DFT results

Compound; Symmetry; Method; Curie Weiss temperature [K]
GdAgSe2; No. 109; r²SCAN+rVV10; -24